SevenNet-0 (machine-learned potential) predicts that ordered Ta0.5Nb0.5Ru2Cu [I4/mmm] has a lowest optical phonon frequency at Γ (imaginary shown as negative) of 47.41 cm^-1. MACE-MPA-0+D3(BJ) (machine-learned potential) gives ordered Hf0.5Zr0.5STe [P2/m] a lowest optical phonon frequency at Γ (imaginary shown as negative) of 51.53 cm^-1. HSE06 gives ordered Ti2Mo0.5W0.5Al3 [C2/m] a lowest optical phonon frequency at Γ (imaginary shown as negative) of 120.5 cm^-1. PBEsol predicts that LiCuSc2Te4 [I-42m] has a lowest optical phonon frequency at Γ (imaginary shown as negative) of 34.60 cm^-1, a mean electronic dielectric constant ε∞ of 8.004 and a static refractive index n(0) averaged over directions of 2.829. PBEsol predicts that Ti4AlAsN2 [P-6m2] has a lowest optical phonon frequency at Γ (imaginary shown as negative) of 124.8 cm^-1, a phonon-induced electrical resistivity parallel to the basal plane at room temperature of 36.65 μΩ·cm, a 300 K lattice-scattering resistivity along c of 41.30 μΩ·cm, an electron-phonon coupling constant λ of 0.543 and an electron mean free path λ (300 K) of 7.090 nm. r2SCAN predicts that Ag2CuSiTe4 [I-42m] (+2% uniaxial deformation along [001]) has a lowest optical phonon frequency at Γ (imaginary shown as negative) of 47.12 cm^-1. HSE06 gives Pd2Ag2Zn [I4/mmm] a lowest optical phonon frequency at Γ (imaginary shown as negative) of 82.89 cm^-1. r2SCAN+D3(BJ) gives C6H4Br2O2Se [Pc] a lowest optical phonon frequency at Γ (imaginary shown as negative) of 21.28 cm^-1. r2SCAN gives In2GaAs3 [P3m1] a lowest optical phonon frequency at Γ (imaginary shown as negative) of 30.90 cm^-1. PBEsol predicts that Na2YScTe4 [P2/m] has a lowest optical phonon frequency at Γ (imaginary shown as negative) of 49.56 cm^-1. r2SCAN+D3(BJ) predicts that CsAgOsO4 [I-4] (cell parameters taken from CsNaOsO4) has a lowest optical phonon frequency at Γ (imaginary shown as negative) of 50.33 cm^-1. r2SCAN gives Y4SbP2Se [P2/m] (on the lattice of Y4AsP2Se) a lowest optical phonon frequency at Γ (imaginary shown as negative) of 95.46 cm^-1. HSE06 gives ScGaAl2N4 [Cmmm] a lowest optical phonon frequency at Γ (imaginary shown as negative) of 186.6 cm^-1. PBEsol predicts that Ba4Tl3InSb4 [Cm] has a lowest optical phonon frequency at Γ (imaginary shown as negative) of 38.74 cm^-1. r2SCAN gives Ca2TaN3 [C2/c] a lowest optical phonon frequency at Γ (imaginary shown as negative) of 97.27 cm^-1. HSE06 predicts that CuSn [P6/mmm] has a lowest optical phonon frequency at Γ (imaginary shown as negative) of 34.46 cm^-1. HSE06+D3 gives 2H-WSe2 [P63/mmc] (+2.4% shear deformation between [11-20] and [1-100]) a lowest optical phonon frequency at Γ (imaginary shown as negative) of 20.47 cm^-1. PBEsol predicts that CsNa2BiBr6 [R3] has a lowest optical phonon frequency at Γ (imaginary shown as negative) of 29.54 cm^-1, a mean electronic dielectric constant ε∞ of 3.485, a static refractive index n(0) averaged over directions of 1.867 and an optical anisotropy Δn (ne − no) of -0.012. PET-MAD-S 1.6 (machine-learned potential) gives LaCdZnAl2 [I-4m2] a lowest optical phonon frequency at Γ (imaginary shown as negative) of 67.86 cm^-1. PBEsol predicts that ordered GaAs0.5Sb0.5 [P-4m2] (+0.75% equibiaxial strain in (001)) has a lowest optical phonon frequency at Γ (imaginary shown as negative) of 46.02 cm^-1, a Tr(κL)/3 at room temperature of 17.04 W/(m·K), a lattice thermal conductivity perpendicular to the c axis at room temperature of 18.02 W/(m·K), a κL along the c axis at room temperature of 15.06 W/(m·K) and an isotopically pure lattice thermal conductivity κ_pure at room temperature, averaged over x, y and z of 17.32 W/(m·K). r2SCAN gives Nb2PdSi2 [Immm] (-1.5% uniaxial strain along [100]) a lowest optical phonon frequency at Γ (imaginary shown as negative) of 99.60 cm^-1. PET-MAD-S 1.6 (machine-learned potential) predicts that La2Ag3AuSi4 [C222] (under 4.5 GPa) has a lowest optical phonon frequency at Γ (imaginary shown as negative) of 74.98 cm^-1. rVV10 gives SnTe [R-3m] a lowest optical phonon frequency at Γ (imaginary shown as negative) of 43.92 cm^-1. MACE-MPA-0 (machine-learned potential) gives BaPtSb2 [P2/m] a lowest optical phonon frequency at Γ (imaginary shown as negative) of 65.63 cm^-1.